(100) B2 ScPt surface, terminated by a half-occupied layer of Pt over Sc; DFT-r2SCAN; shift of the outer Pt atoms toward the vacuum, relative to the slab midplane -0.26 Å
tetragonal Ta$_{4}$BAs [P4/mcc]; DFT-r2SCAN; average QTAIM charge of Ta 0.70 e; average QTAIM charge of B -1.53 e; average QTAIM charge of As -1.26 e
Ba3NiTa2O9 [P-3m1]; r2SCAN+U; elastic constant C$_{11}$ 278 GPa; elastic constant C$_{12}$ 95.6 GPa; elastic constant C$_{13}$ 86.8 GPa; elastic constant C$_{33}$ 291 GPa; elastic constant C$_{44}$ 78.0 GPa; elastic constant C$_{14}$ 11.9 GPa
amorphous BeHfO3 on GaN; r2SCAN with hybrid band edges (remark: a learned potential made the glass; this method failed a lab check: barrier for electrons); CBO (insulator relative to the semiconductor) 2.22 eV
tetragonal La$_{2}$Pt$_{4}$InSb$_{3}$ [P$\bar{4}$m2]; DFT-r2SCAN; reflectivity at 450 nm 43 %; reflectivity at 550 nm 49 %; reflectivity at 633 nm 49 %; reflectivity at 650 nm 49 %
rhombohedral BaPuF$_{6}$ [R$\bar{3}$m]; r2SCAN+U; calculated band gap E$_{g}$ 2.24 eV
tetragonal LaCu$_{2}$Ag$_{2}$ [I4/mmm]; DFT-r2SCAN; mean Bader atomic volume of lanthanum 22.7 Å^3; mean Bader atomic volume of copper 16.7 Å^3; mean Bader atomic volume of silver 20.3 Å^3
tetragonal Eu$_{3}$S$_{2}$F$_{4}$ [I4/mmm]; DFT-r2SCAN; average volume per atom 17.1 Å³/atom